According to MACE-MPA-0 (machine-learned potential), YScSi2O7 (C2) has a volume of the unit cell of 275.8 Å³, a number of formula units Z of 2 and a volume per atom of 12.53 Å³.
According to PET-MAD-S 1.6 (machine-learned potential), Rb2Sc2F4Br3Cl (I4mm) has a volume of the unit cell of 595.4 Å³, a number of formula units Z of 2 and a volume per atom of 24.81 Å³.
According to PBEsol, Pd2AgSn2 (P3m1) has a cell volume (Z = 1) of 95.30 Å³ and a volume per atom of 19.06 Å³.
At the SevenNet-0 (machine-learned potential) level, GeCo (#221) shows a unit cell volume (2 atoms) of 24.78 Å³.
At the HSE06 level, Cu3NbSe4 (I-42m) shows a cell volume V (Z = 2) of 357.3 Å³ and a volume per atom of 22.33 Å³.
At the SevenNet-l3i5 (machine-learned potential) level, cadmium gold phosphide (CdAuP3) (#12) shows a unit-cell volume of 411.9 Å³ and a number of formula units Z of 4.
According to PBE, tin dioxide (#180) has a unit cell volume (9 atoms) of 209.1 Å³ and a volume per atom of 23.23 Å³.
At the r²SCAN+rVV10 level, cesium potassium silver chloride (Cs3K2AgCl6) (#12) shows a cell volume V of 790.6 Å³, a number of atoms in the cell of 24 and a volume per atom of 32.94 Å³.
According to PBE+D3, strontium cadmium sulfide (SrCd2S3) (#65) has a cell volume V (12 atoms) of 312.3 Å³.
According to PBEsol, intermetallic TiCo (#63) has a unit cell volume (Z = 8) of 204.9 Å³.
At the r2SCAN level, MgY2ScN (P4/mmm) shows a unit cell volume (5 atoms) of 107.9 Å³.
According to r²SCAN+D4, tungsten sulfide (W26S53) (#1) has a unit-cell volume (Z = 1) of 1496 Å³.